First-principles data

Crystal	Symmetry	Case	Theory	Result	experiment
Al<sub>2</sub>CO	P-4m2, #115	-	DFT (r2SCAN)	shear modulus 104 GPa; Young's modulus 257 GPa; Poisson ratio 0.24; density 3.07 g/cm³; hydrostatic bulk modulus 159 GPa; universal anisotropy index 1.3	Al2CO (wurtzite, P63mc): density = 3.09 g/cm³ (X-ray density)
SrCaO<sub>2</sub>	I4<sub>1</sub>/amd, #141	under uniaxial strain of +1.5% in the [110] direction	r2SCAN+D3(BJ)-ATM	static dielectric constant 20.7	-
CaPd<sub>2</sub>Ga	P6<sub>3</sub>/mmc, #194	-	DFT (r2SCAN)	permittivity at 633 nm (ε1) -4.4; permittivity at 633 nm (ε2) 4.7	-
BaScPd<sub>2</sub>	Pmmn, #59	-	r2SCAN+rVV10	net magnetic moment 0.00 μB per atom	-
In<sub>3</sub>GaN<sub>2</sub>Sb<sub>2</sub>	Cm, #8	-	DFT-PBEsol	density of states within about 0.4 eV of the Fermi level 0.192 states/eV per atom	-
W<sub>3</sub>Ru	Fm-3m, #225	-	r2SCAN+rVV10	calculated band gap 0.00 eV	-
ScRuCuSn	F-43m, #216	in the ScCoCuSn lattice	DFT (r2SCAN)	bulk modulus 193 GPa	-
Cu<sub>2</sub>S	P4<sub>3</sub>2<sub>1</sub>2, #96	-	DFT (r2SCAN)	electron Frohlich coupling 0.190; electron polaron binding 5.1 meV; electron polaron mass 0.29 m_e; hole Frohlich coupling 0.374; hole polaron binding 10 meV; hole polaron mass 1.1 m_e	-
RbLiP<sub>2</sub>O<sub>6</sub>	Fdd2, #43	-	r2SCAN with spin–orbit coupling	valence spin splitting 0.00 meV; conduction spin splitting 0.00 meV	-
RuO<sub>2</sub>F	Pnna, #52	calculated at 300 K	DFT (r2SCAN)	median free path (heat carriers) 48 nm; median speed (heat carriers) 2.4 km/s; median lifetime (heat carriers) 17 ps	-
Co<sub>3</sub>Ga<sub>2</sub>Sn	P4/nmm, #129	-	DFT (r2SCAN)	largest atomic moment 1.04 μB; magnetisation 0.00 T; size of the spin polarisation at Fermi level 0.00 %; lead of parallel spins over the best other order -51.4 meV per magnetic atom	-
Ta<sub>2</sub>WMoSe<sub>8</sub>	P-6m2, #187	-	r2SCAN+D3(BJ)	lattice constant a 3.375 Å; lattice constant c 25.93 Å	-